DFT results

PBEsol+DMFT gives tetragonal Y2PdAu3Ga4 (#115) a γ of 10.76 mJ/(mol K²).